Simulation summary

| crystal | space group | method | result |
|---|---|---|---|
| Br2 Cl4 Cs2 Te1 | I4/mmm | PET-OMat-S (machine-learned potential) | volume of the conventional unit cell (Z = 2) 669.2 Å³ |
| N6 Ni6 Pt12 Ti13 | Pm3̄m | r²SCAN | volume of the conventional unit cell 483.2 Å³; number of atoms in the cell 37; volume per atom 13.06 Å³ |
| Cl1 O6 Rb2 Sc1 | Fm3̄m | optB88-vdW | volume of the conventional unit cell (40 atoms) 510.7 Å³ |
| Al2 In4 Mg1 Sr4 Zn1 | P1 | LDA | volume of the conventional unit cell 311.6 Å³; number of atoms in the cell 12 |
| LiBeAs | P4/nmm | HSE06 | volume of the conventional unit cell 85.74 Å³; number of atoms in the cell 6 |
| Ca5 Ge9 O24 Tl1 | P1 | r²SCAN | volume of the conventional unit cell (Z = 2) 921.2 Å³; volume per atom 11.81 Å³ |
| Ce2 Na3 Se6 Th1 | C2/m | r2SCAN+rVV10 | volume of the conventional unit cell (24 atoms) 649.2 Å³ |
| Si2 Sn1 | Fm3̄m | PET-OMat-S (machine-learned potential) | volume of the conventional unit cell 286.7 Å³; number of atoms in the cell 12 |
| Bi1 Nb1 Te4 | Imma | PET-OMAD-S (machine-learned potential) | volume of the conventional unit cell (24 atoms) 775.7 Å³; volume per atom 32.32 Å³ |
| FeIr2Al3 | P4/mmm | BEEF-vdW | volume of the conventional unit cell (6 atoms) 78.60 Å³ |
| silver tetrafluoroaurate | I4/mcm | PBE0 | volume of the conventional unit cell (Z = 4) 378.0 Å³ |
| SrRh3Ga2 | P6/mmm | r²SCAN | volume of the conventional unit cell (Z = 1) 105.9 Å³ |
| CdSnF6 | R-3 | LDA | volume of the conventional unit cell (hexagonal axes, Z = 3) 322.3 Å³; volume per atom 13.43 Å³ |
| H2 Na2 O1 | P2₁/m | r2SCAN+rVV10 | volume of the conventional unit cell (10 atoms) 114.9 Å³ |
| Ge5 Si1 Sn2 | Cm | r²SCAN | volume of the conventional unit cell 403.1 Å³; number of formula units Z 2 |
| La3SmN4 | Pm-3m | MACE-MPA-0 (machine-learned potential) | volume of the conventional unit cell (8 atoms) 144.7 Å³ |
| Ir1 Pt1 Rh1 | Pmmn | r²SCAN | volume of the conventional unit cell (6 atoms) 86.34 Å³; volume per atom 14.39 Å³ |
| C₁₂H₂₂Se₂Si₂ | P1̄ | r2SCAN+rVV10 | volume of the conventional unit cell (38 atoms) 400.9 Å³ |
| FrGdS2 | R-3m | r2SCAN+rVV10 | volume of the conventional unit cell (hexagonal axes, 12 atoms) 360.6 Å³ |
| MnP-type MoAs | Pnma | PBE | volume of the conventional unit cell 131.4 Å³; number of formula units Z 4 |
| strontium digallide | P6/mmm | PBEsol | volume of the conventional unit cell (3 atoms) 75.15 Å³; volume per atom 25.05 Å³ |
| HgZn2STe2 | P3m1 | Stillinger-Weber (force field) | volume of the conventional unit cell (6 atoms) 160.2 Å³ |
| H6 In1 Li1 Rb2 | Fm3̄m | r²SCAN | volume of the conventional unit cell (Z = 4) 575.7 Å³ |
| Rb1 Sb1 | P2₁2₁2₁ | r²SCAN | volume of the conventional unit cell 695.5 Å³; number of formula units Z 8 |
| Ca2 Cu3 O5 | Immm | r2SCAN+U | volume of the conventional unit cell 225.2 Å³; number of atoms in the cell 20 |
| Al1 Mo1 | P3̄m1 | r²SCAN | volume of the conventional unit cell (Z = 3) 90.66 Å³; volume per atom 15.11 Å³ |
| Hf2 O1 Zr2 | Cmce | r²SCAN | volume of the conventional unit cell 374.0 Å³; number of atoms in the cell 20 |
| Ba2MnIn2O6 | R-3m | r2SCAN+rVV10 | volume of the conventional unit cell (hexagonal axes) 544.8 Å³; number of formula units Z 3 |
| RbLiLu2O4 | Amm2 | r2SCANh | volume of the conventional unit cell 247.2 Å³; number of formula units Z 2 |
| Pd5 Ru1 | P6̄2m | SevenNet-l3i5 (machine-learned potential) | volume of the conventional unit cell (6 atoms) 91.07 Å³ |
| K1 Li2 Rb1 Te2 | P4mm | PBEsol | volume of the conventional unit cell 181.6 Å³; number of formula units Z 1 |
| Ni2CuSn | I4/mmm | r²SCAN | volume of the conventional unit cell (Z = 2) 103.5 Å³ |